First-principles data

- WMoSe4 (tungsten molybdenum selenide) in P-6m2, #187: GFN1-xTB (tight binding) volume of the unit cell 116.1 Å³, number of atoms in the cell 6, volume per atom 19.35 Å³
- strontium metaniobate (SrNb2O6) in C2/m, #12: DFT (PBEsol) volume of the unit cell (18 atoms) 261.9 Å³
- BaZn2P2 in P-3m1: rev-vdW-DF2 volume of the unit cell 112.7 Å³, number of atoms in the cell 5
- NaScSe2 (sodium scandium selenide) in P3m1, #156: r2SCAN meta-GGA volume of the unit cell (4 atoms) 102.0 Å³